Simulation summary

At the HSE06+BSE level, SPF3 [Pnma, orthorhombic] shows a binding energy of the lowest direct exciton of 2.325 eV.

At the HSE06+BSE level, C2H12Ga2N2 [P21/c, monoclinic] (at 1.5 GPa) shows a binding energy of the lowest direct exciton of 1.064 eV, an energy of the lowest bright exciton of 5.048 eV and a refractive index at 589 nm with excitons of 1.885.

Experimentally, Sc2Ge2O7 (C2/m) has a refractive index of 1.847. At the HSE06+BSE level, thortveitite-type Sc2Ge2O7 [C2/m] shows a binding energy of the lowest direct exciton of 0.968 eV, an energy of the lowest bright exciton of 5.466 eV, an onset of strong absorption (10 per μm) of 5.520 eV, a reflectance at 589 nm of 11.17 % and a refractive index at 589 nm of 2.004.

At the HSE06+BSE level, MgCN2 [R-3m] (-0.5% biaxial strain in the (11-20) plane) shows a binding energy of the lowest direct exciton of 1.345 eV and a refractive index at 589 nm with excitons of 1.940.

At the G0W0+BSE level, LaAlWO6 [P312] (remark: doubtful) shows a binding energy of the lowest direct exciton of 0.819 eV, an energy of the lowest bright exciton of 4.267 eV and a refractive index at 589 nm with excitons of 2.145.

According to HSE06+BSE, Sr2TeI2 [P-3m1, trigonal] (+1% biaxial strain in the (0001) plane) has a binding energy of the lowest direct exciton of 0.663 eV, an energy of the lowest bright exciton of 3.476 eV and a refractive index at 589 nm with excitons of 2.377.

At the HSE06+BSE level, LiO (lithium peroxide) [P-6m2, hexagonal] (+3% shear strain between [0001] and [11-20]) shows a binding energy of the lowest direct exciton of 2.578 eV.

According to HSE06+BSE, CBrN [Pmmn, orthorhombic] (+0.8% biaxial strain in the (010) plane) has a binding energy of the lowest direct exciton of 2.531 eV, an energy of the lowest bright exciton of 3.985 eV and a refractive index at 589 nm with excitons of 1.765.